## TeI4 (C2/c)
r²SCAN+rVV10 results
unit cell volume: 828.2 Å³
number of formula units Z: 4

## Al2SiO4F2 (Cm)
r2SCAN results
unit-cell volume: 174.8 Å³
number of atoms in the cell: 18

## copper thiogallate (P3m1)
MACE-MPA-0 (machine-learned potential) results
cell volume: 77.36 Å³
number of atoms in the cell: 4

## ZrLu2H2O4 (I4/mmm)
r2SCAN results
cell volume V (18 atoms): 210.4 Å³
volume per atom: 11.69 Å³

## WNbO4 (P-1)
r2SCAN results
conventional cell volume: 137.3 Å³
number of atoms in the cell: 12

## NaLiSn2N2 (Pmn21)
r²SCAN+rVV10 results
unit cell volume (12 atoms): 196.2 Å³
volume per atom: 16.35 Å³

## Al3AgAu2Ca3 (P-62m)
SG4 results
cell volume V: 189.7 Å³
number of formula units Z: 1

## W3Rh (Pm-3n)
TM results
cell volume: 123.5 Å³
number of formula units Z: 2

## cubic potassium hexachlorotellurate(IV)
PET-OMAD-S (machine-learned potential) results
unit-cell volume (Z = 4): 1029 Å³

## MnMgTe4 (P21/c)
PBEsol results
volume of the conventional unit cell (12 atoms): 291.3 Å³
volume per atom: 24.27 Å³

## TiMoZrTe6 (R3)
BEEF-vdW results
cell volume (hexagonal axes): 787.6 Å³
number of atoms in the cell: 27

## Pb9Gd2La (P-3m1)
SevenNet-l3i5 (machine-learned potential) results
unit cell volume (12 atoms): 360.7 Å³

## TaTiGe2 (P4/mmm)
PBE results
unit cell volume: 65.66 Å³
number of atoms in the cell: 4

## MoLi4O5 (I4/m)
r2SCAN results
unit cell volume: 172.2 Å³
number of formula units Z: 2

## Al4Co5Si (P4/mmm)
r2SCAN results
remark: doubtful
cell volume: 111.4 Å³
number of atoms in the cell: 10

## GaTaOCl4 (C2)
rVV10 results
volume of the unit cell (Z = 2): 323.5 Å³